formula; space group; theory; phonon contribution to the entropy (T = 50 K) [J/(mol K)]; phonon contribution to the entropy (T = 100 K) [J/(mol K)]; phonon contribution to the entropy (T = 200 K) [J/(mol K)]; phonon contribution to the entropy (T = 298 K) [J/(mol K)]; phonon contribution to the entropy (T = 600 K) [J/(mol K)]; phonon contribution to the entropy (T = 1000 K) [J/(mol K)]
yttrium iron germanide YFe₂Ge₂; I4/mmm; r2SCAN meta-GGA; 12.5; 48.0; 112.5; 157.5; 241.5; 304.5
CoS2O6F2; P-3; r2SCAN+U+rVV10; 20; 63; 142; 206; 351; 477
bismuth scandium fluoride BiScF₆; R3̄; r2SCAN meta-GGA; 42.4; 97.6; 188.0; 254.4; 384.8; 484.0
Cu₂Se₂SnTe₂Zn; Fmm2; r2SCAN+rVV10; 51.2; 130.4; 246.4; 320.8; 457.6; 559.2
yttrium phosphide YP₅; P2₁/m; r2SCAN meta-GGA; 9.0; 36.6; 95.4; 142.2; 237.6; 312.0
calcium manganese oxide Ca₂MnO₄; I4₁/acd; r2SCAN+U; 5.6; 27.3; 83.3; 132.3; 238.0; 323.4
pyrite-type CuTe₂; -; r2SCAN meta-GGA; 24.9; 62.4; 109.8; 138.6; 190.5; 228.6
magnesium cobalt germanide MgCoGe; P4/nmm; r2SCAN meta-GGA; 4.5; 21.0; 56.7; 82.8; 132.6; 170.4
CuMn2(PO4)2; P-1; r2SCAN+U; 14; 57; 150; 229; 407; 559
GeMn₄Se₈; F4̄3m; r2SCAN meta-GGA; 66; 188; 372; 493; 714; 879
lithium thallium molybdenum oxide LiTl₃Mo₂O₈; P6₃mc; r2SCAN meta-GGA; 112; 214; 360; 463; 675; 844
Cu-Ag compound Cu₇Ag; P4/mmm; r2SCAN meta-GGA; 24.0; 88.8; 197.6; 271.2; 406.4; 508.0